Computed values

We ran r2SCAN meta-GGA on orthorhombic Cs9Mg4P4 (space group Cmmm, #65) and found that its cell volume V (Z = 2) is 2149 Å³.